First-principles data

Crystal	Space group	Method	Average local spin moment of cobalt inside atom-centered spheres [μB]	Average local spin moment of manganese inside atom-centered spheres [μB]
CoMn3O8	P63mc	r2SCAN+U	0.90	2.60